At the r2SCAN+SOC level, electron transport in anticotunnite dilithium oxide shows a highest power factor over relaxation time (300 K) of 3.7 ×10¹⁰ W/(m K² s), a highest power factor over relaxation time (600 K) of 10 ×10¹⁰ W/(m K² s) and a highest power factor over relaxation time (900 K) of 18 ×10¹⁰ W/(m K² s). At the r2SCAN+SOC level, electron transport in Cu3S2Te2V in Cmm2 (remark: The undoped crystal's own electrons and holes change the coefficient by 10 μV/K or more up to 10¹⁸ per cm³ at 600 K and up to 10²⁰ at 900 K, and the second set's often at heavier doping and lower temperature too. Those values, of which some even have their sign reversed, hang on the gap, and on giving electrons and holes the same relaxation time. r2SCAN usually makes a gap too narrow) shows a highest power factor over relaxation time (300 K) of 14 ×10¹⁰ W/(m K² s), a highest power factor over relaxation time (600 K) of 28 ×10¹⁰ W/(m K² s) and a highest power factor over relaxation time (900 K) of 35 ×10¹⁰ W/(m K² s). According to r2SCAN+SOC, holes in F7GeY in P21 (remark: The holes are so heavy that they may hop rather than move in bands, which the calculation assumes) has a highest power factor over relaxation time (300 K) of 3.0 ×10¹⁰ W/(m K² s), a highest power factor over relaxation time (600 K) of 2.8 ×10¹⁰ W/(m K² s) and a highest power factor over relaxation time (900 K) of 3.4 ×10¹⁰ W/(m K² s). According to r2SCAN+SOC, holes in Ba3MgPtO6 in R-3c (remark: The holes are so heavy that they may hop rather than move in bands, which the calculation assumes) has a highest power factor over relaxation time (300 K) of 7.0 ×10¹⁰ W/(m K² s), a highest power factor over relaxation time (600 K) of 6.1 ×10¹⁰ W/(m K² s) and a highest power factor over relaxation time (900 K) of 5.5 ×10¹⁰ W/(m K² s). At the r2SCAN+SOC level, electron transport in Ag2O11Te4 in P-1 shows a highest power factor over relaxation time (300 K) of 7.8 ×10¹⁰ W/(m K² s), a highest power factor over relaxation time (600 K) of 13 ×10¹⁰ W/(m K² s) and a highest power factor over relaxation time (900 K) of 14 ×10¹⁰ W/(m K² s). At the r2SCAN+SOC level, electrons in DyAlO3 in Pnma shows a highest power factor over relaxation time (300 K) of 8.6 ×10¹⁰ W/(m K² s), a highest power factor over relaxation time (600 K) of 20 ×10¹⁰ W/(m K² s) and a highest power factor over relaxation time (900 K) of 34 ×10¹⁰ W/(m K² s). According to r2SCAN+SOC, holes in LuRbS2 in R-3m has a highest power factor over relaxation time (300 K) of 8.6 ×10¹⁰ W/(m K² s), a highest power factor over relaxation time (600 K) of 21 ×10¹⁰ W/(m K² s) and a highest power factor over relaxation time (900 K) of 36 ×10¹⁰ W/(m K² s). At the r2SCAN+SOC level, holes in AgBaFTe in P4/nmm shows a highest power factor over relaxation time (with a coefficient of at least 100 microvolt per K, 900 K) of 18 ×10¹⁰ W/(m K² s). At the r2SCAN+SOC level, electrons in Cs2Au2SnS4 in Fddd shows a highest power factor over relaxation time (with a coefficient of at least 100 microvolt per K, 300 K) of 2.6 ×10¹⁰ W/(m K² s) and a highest power factor over relaxation time (with a coefficient of at least 100 microvolt per K, 600 K) of 9.7 ×10¹⁰ W/(m K² s). At the HSE06+SOC level, holes in LaY3S6 in P21/m shows a highest power factor over relaxation time (300 K) of 4.2 ×10¹⁰ W/(m K² s), a highest power factor over relaxation time (600 K) of 8.8 ×10¹⁰ W/(m K² s) and a highest power factor over relaxation time (900 K) of 12 ×10¹⁰ W/(m K² s). According to r2SCAN+SOC, electron transport in BLa3O3S3 in P-1 has a highest power factor over relaxation time (300 K) of 5.1 ×10¹⁰ W/(m K² s), a highest power factor over relaxation time (600 K) of 9.8 ×10¹⁰ W/(m K² s) and a highest power factor over relaxation time (900 K) of 14 ×10¹⁰ W/(m K² s). According to HSE06+SOC, holes in AgBiMo4O14 in I4 (remark: The holes are so heavy that they may hop rather than move in bands, which the calculation assumes) has a highest power factor over relaxation time (300 K) of 0.75 ×10¹⁰ W/(m K² s), a highest power factor over relaxation time (600 K) of 0.44 ×10¹⁰ W/(m K² s) and a highest power factor over relaxation time (900 K) of 0.44 ×10¹⁰ W/(m K² s).